Simulation summary

Q: What does r2SCAN give for CrB-type NbB (Cmcm, No. 63)?
A: The interband ε2 (3 eV) is 13 and the interband ε2 (5 eV) is 14.

Q: What does r2SCAN give for Mg4Ni3Rh (R-3m, No. 166)?
A: The interband ε2 (3 eV) is 8.2 and the interband ε2 (5 eV) is 3.8.

Task: estimate the r2SCAN result for Hf3Mo3AsP2 (P-62m, No. 189).
Answer: interband ε2 (0.5 eV) 28, interband ε2 (0.75 eV) 25, interband ε2 (1 eV) 18, interband ε2 (1.25 eV) 16, interband ε2 (1.5 eV) 16 and interband ε2 (2 eV) 25

Q: What does r2SCAN give for Pt?
A: The interband ε2 (0.5 eV) is 98, the interband ε2 (0.75 eV) is 65, the interband ε2 (1 eV) is 48, the interband ε2 (1.25 eV) is 38, the interband ε2 (1.5 eV) is 30 and the interband ε2 (2 eV) is 20.

Task: estimate the r2SCAN result for Sr2PtZn7 (P-4m2).
Answer: interband ε2 (0.5 eV) 91, interband ε2 (0.75 eV) 58, interband ε2 (1 eV) 38, interband ε2 (1.25 eV) 29, interband ε2 (1.5 eV) 20 and interband ε2 (2 eV) 11

Task: estimate the r2SCAN result for ScZr2Ga9 (P4/mmm).
Answer: interband ε2 (0.5 eV) 95, interband ε2 (0.75 eV) 39, interband ε2 (1 eV) 27, interband ε2 (1.25 eV) 25, interband ε2 (1.5 eV) 21 and interband ε2 (2 eV) 21

Q: What does r²SCAN+rVV10 give for PdI2Br (Pmmn)?
A: The interband ε2 (0.5 eV) is 24, the interband ε2 (0.75 eV) is 10, the interband ε2 (1 eV) is 20, the interband ε2 (1.25 eV) is 18, the interband ε2 (1.5 eV) is 10 and the interband ε2 (2 eV) is 5.2.

Q: What does r2SCAN give for HfZrTi2P2 (I4mm, No. 107)?
A: The interband ε2 (3 eV) is 15 and the interband ε2 (5 eV) is 9.7.

Task: estimate the r2SCAN result for MgCo2Ga (P4/mmm, No. 123).
Answer: interband ε2 (3 eV) 11 and interband ε2 (5 eV) 13

Q: What does r2SCAN give for LaCu4In8 (I4/mmm)?
A: The interband ε2 (0.5 eV) is 101, the interband ε2 (0.75 eV) is 76, the interband ε2 (1 eV) is 74, the interband ε2 (1.25 eV) is 55, the interband ε2 (1.5 eV) is 41 and the interband ε2 (2 eV) is 27.

Task: estimate the r2SCAN result for Sc2Pt2Al (C2/c, No. 15).
Answer: interband ε2 (3 eV) 11 and interband ε2 (5 eV) 9.1

Task: estimate the r2SCAN result for Tc3NiP4 (Pm, No. 6).
Answer: interband ε2 (3 eV) 15 and interband ε2 (5 eV) 15

Q: What does r2SCAN give for Hf2IrB2 (P4/mbm, No. 127)?
A: The interband ε2 (3 eV) is 14 and the interband ε2 (5 eV) is 11.

Task: estimate the r2SCAN result for AuSn3 (I4/mmm, No. 139).
Answer: interband ε2 (0.5 eV) 50, interband ε2 (0.75 eV) 40, interband ε2 (1 eV) 52, interband ε2 (1.25 eV) 58, interband ε2 (1.5 eV) 48 and interband ε2 (2 eV) 28

Task: estimate the r2SCAN result for Ni3Cu2Zn4 (C2/m, No. 12).
Answer: interband ε2 (0.5 eV) 63, interband ε2 (0.75 eV) 51, interband ε2 (1 eV) 28, interband ε2 (1.25 eV) 19, interband ε2 (1.5 eV) 16 and interband ε2 (2 eV) 12

Task: estimate the r2SCAN result for Pd2PtAg6 (C2/m).
Answer: interband ε2 (3 eV) 9.2 and interband ε2 (5 eV) 4.2